formula  space group  method  result
tetragonal RbLaTiO4  I4mm  r²SCAN  conventional cell volume (14 atoms) 231.5 Å³
tetragonal VWGe  P4/nmm  r²SCAN  conventional cell volume 91.81 Å³; number of atoms in the cell 6
monoclinic CmTa4C5  C2/m  r²SCAN  conventional cell volume 239.8 Å³; number of atoms in the cell 20
La2GdHfO5N  Cmc21  r²SCAN  conventional cell volume 636.4 Å³; number of formula units Z 4
trigonal Hf2TiPt9  P-3m1  HSE  conventional cell volume (Z = 1) 188.0 Å³
rhombohedral ordered PbSe0.5Te0.5  R3m  r²SCAN  conventional cell volume (hexagonal axes) 501.5 Å³; number of atoms in the cell 12; volume per atom 41.79 Å³
monoclinic MoSSe  Pm  PBE+D3(BJ)  conventional cell volume (Z = 4) 222.0 Å³
cubic In2Ge2O7  Fd-3m  DFT-LDA  conventional cell volume (Z = 8) 903.2 Å³
tetragonal LiBe4H5(BH4)4  P4/nmm  r²SCAN  conventional cell volume 669.0 Å³; number of formula units Z 2
monoclinic CrThI4Br2  C2/c  r2SCAN+U  conventional cell volume 1332 Å³; number of atoms in the cell 32
tetragonal LaCr2Si2  I4/mmm  r²SCAN  conventional cell volume 187.1 Å³; number of atoms in the cell 10
triclinic CsSiTe3  P-1  HISS+SOC  conventional cell volume 412.2 Å³; number of atoms in the cell 10